Calculated properties

| Crystal | Space group | Case | experiment | Theory | Remark | Result |
|---|---|---|---|---|---|---|
| V(OH)F | P212121 | - | - | HSE | - | computed direct band gap 3.51 eV |
| CdF8Na2Ti | Cmmm, orthorhombic | - | - | r²SCAN | - | CBM effective mass 30.00 m_e |
| MgN3Zr2 | C2/c, monoclinic | wavelength: 555, thickness: 200 | - | GGA-PBEsol | - | absolute reflectance anisotropy between polarizations at 555 nm 8 points |
| CrF4Ra | I4/mcm, tetragonal | - | - | r2SCAN+U | - | mean local plus induced spin moment per Cr atom 4 Bohr magnetons |
| antimony tetroxide | Cc, monoclinic | - | SbO2 (phase not stated): density = 6.64 g/cm³ (artificial, from specific gravity), cohesive energy = 4.1853 eV per atom (0 K) | r²SCAN | - | mass per unit volume 4.73 g cm⁻³; energy relative to competing phases 188 meV atom⁻¹; cohesive energy of the solid 4.05 eV atom⁻¹ |
| ErHO12P4 | P2_1/c, monoclinic | - | - | r²SCAN | - | O 2p orbital occupancy per atom 5.0; oxygen 2p band centre (filled states only, valence band top at zero) -2.84 eV |
| FeCo4 | I4/m | - | - | r2SCAN + spin-orbit coupling | - | m_L(Co) with spins along the c direction 0.066 Bohr magnetons; orbital contribution to the Co magnetic moment with spins oriented along the a axis 0.065 Bohr magnetons |
| InSc3Se6Tl2 | C2/m, monoclinic | - | - | MS0 | - | computed band gap 0.71 eV |
| LaMg2Bi2 | P-3m1 | - | - | r2SCAN+rVV10 | - | interband imaginary permittivity ε″ at 0.5 eV 5.2; interband imaginary permittivity ε″ at 0.75 eV 11; interband imaginary permittivity ε″ at 1 eV 6.9; interband imaginary permittivity ε″ at 1.25 eV 3.8; interband imaginary permittivity ε″ at 1.5 eV 4.6; interband imaginary permittivity ε″ at 2 eV 11 |
| Br8Ga2Ge | C2/m, monoclinic | - | - | r2SCAN+rVV10 | - | m* of holes at 6° from the normal to (100) 1.5 m_e; hole effective mass along [010] 3.7 m_e; effective mass of holes at 6° to the c-axis 5.0 m_e |
| Sc3AuO | I4/mcm | - | - | r²SCAN | - | ħω_p (intraband, unscreened) 2.17 eV; smallest principal value of unscreened ħω_p 2.01 eV; energy of the lowest-lying plasmon 8.78 eV; opaque-surface solar absorptance α_sol 53 %; T_lum (film thickness 10 nm) 33 %; spectral width of the hyperbolic regime 0.00 eV |
| C3H5NS2 | P-1, triclinic | - | - | r2SCAN+rVV10 | - | average Bader charge of C 0.14 e; average Bader charge of H 0.15 e; average Bader charge of N -1.29 e; average Bader charge of S 0.06 e |
| LaPd2SnP | P4/nmm | - | - | r²SCAN | - | color coordinate L* 74; CIELAB red-green coordinate a* -3; colour coordinate b* 5; colour coordinate C* (CIELAB) 6 |
| ZrSe3 | P21/m | - | - | r2SCAN+rVV10 | - | K_0 38 GPa |
| Bi4GeHg2Pb | I-4, tetragonal | - | - | HSE | - | atomic volume 37.3 Å³/atom |
| AgCu2In3La3 | P-62m, hexagonal | - | - | r²SCAN | - | electric field gradient V_zz at La 5.50 ×10²¹ V/m²; EFG asymmetry parameter η at the La site 0.40; La quadrupolar coupling constant C_Q (absolute value) 27.4 MHz; highest-frequency La NQR line 5.78 MHz; electric field gradient V_zz at Cu 5.70 ×10²¹ V/m²; EFG asymmetry parameter η at the Cu site 0.00 |
| Au2InSc3 | P-3m1, trigonal | - | - | r²SCAN | - | interband imaginary permittivity ε″ at 0.5 eV 69; interband imaginary permittivity ε″ at 0.75 eV 35; interband imaginary permittivity ε″ at 1 eV 26; interband imaginary permittivity ε″ at 1.25 eV 25; interband imaginary permittivity ε″ at 1.5 eV 21; interband imaginary permittivity ε″ at 2 eV 16 |
| Mg14NiZr | P-6m2, hexagonal | - | - | r²SCAN | - | NN Mg–Ni separation 2.92 angstrom; Mg–Mg nearest-neighbor distance 2.99 angstrom; NN Mg–Zr separation 3.13 angstrom |
| Ag3Hf2TiZr6 | Cmmm, orthorhombic | - | - | optB86b-vdW | doubtful: it includes the strain energy of another functional's geometry | E_f -0.09 eV atom⁻¹ |
| CuFe2H2As2O10 | P-1 | - | - | r2SCAN+U | - | As quadrupolar coupling constant C_Q (absolute value) 80.4 MHz; highest-frequency As NQR line 40.5 MHz |
| B6EuNi12 | R-3m, rhombohedral | - | - | r²SCAN | - | B quadrupolar coupling constant C_Q (absolute value) 0.584 MHz; highest-frequency B NQR line 0.297 MHz |
| Si61B39 glass (2.450 g/cm3) | - | - | - | r2SCAN+rVV10 | a learned potential made the glass; this method failed its lab check; its conductivities tend to be low | κ_AF(300 K) 0.754 W m-1 K-1; thermal diffusivity at 300 K 0.375 mm²/s |
| ZrNbCN | P4mm | - | - | HISS | - | density of states within about 0.4 eV of the Fermi energy 0.269 states/eV per atom |
| BaP4Si2Sr | I-4, tetragonal | phosphorus vacancy (VP) | - | the study of a defect in HSE06 (with r2SCAN's lattice and size correction) | - | donor ionisation energy E_C − E_D calculated with HSE06 1.29 eV; defect acceptor ionization energy E_A − E_V calculated with HSE06 0.61 eV; distance of the deepest charge transition level from the closer band edge, calculated with HSE06 0.61 eV |
| I6In2RbY | R3, rhombohedral | - | - | r²SCAN | doubtful | CBM effective mass 1.81 m_e |
| NbO4W | I4_1md, tetragonal | (110) surface, 9.8 Å film | - | v2-sregTM | - | density of states within about 0.2 eV of the Fermi energy 0.302 states/eV per atom |
| HgTe2Zn | Pmn2_1, orthorhombic | free holes | - | HSE06 + spin-orbit coupling | - | thermopower S with 1e+18 carriers/cm³ at 300 K 349 μV K⁻¹; thermopower S with 1e+19 carriers/cm³ at 300 K 176 μV K⁻¹; thermopower S with 1e+20 carriers/cm³ at 300 K 72 μV K⁻¹; thermopower S with 1e+21 carriers/cm³ at 300 K 27 μV K⁻¹ |
| Zn2SnSiAs4 | I-4 | - | - | r²SCAN | - | fixed-lattice el-ph contribution to dE_g/dT at 300 K -0.26 meV/K; fixed-lattice el-ph contribution to ΔE_g(ZPR) -36 meV; constant-volume vibrational band-gap renormalisation at 300 K -93 meV |
| C3HfZr2 | Immm, orthorhombic | - | - | LDA | doubtful: it includes the strain energy of another functional's geometry | E_f -0.96 eV atom⁻¹ |
| In3Sc3Zn2 | P-62m, hexagonal | - | - | r²SCAN | metallic, and in good metals electrons carry most of the heat | B/G 1.74; longitudinal speed of sound 4.65 km s⁻¹; S-wave velocity V_S 2.66 km s⁻¹; average speed of sound 2.95 km s⁻¹; T_D 321 K; minimal lattice thermal conductivity (k_min) 0.74 W m-1 K-1 |
| Cd2GeP4Si | I-4, tetragonal | conduction-band electrons | - | r2SCAN + spin-orbit coupling | - | maximum power factor divided by relaxation time at 300 K 14 ×10¹⁰ W/(m K² s); maximum power factor divided by relaxation time at 600 K 38 ×10¹⁰ W/(m K² s); maximum power factor divided by relaxation time at 900 K 60 ×10¹⁰ W/(m K² s) |
| Si7As40Te20.7Se32.3 glass (at.%) | - | - | - | r2SCAN+D3 | a learned potential made the glass | energy of formation (E_form) -0.025 eV atom⁻¹ |